DFT results

1. tetragonal Li2CdGeO4 (I-42m, #121): HSE06 net magnetic moment 0.0 μB per atom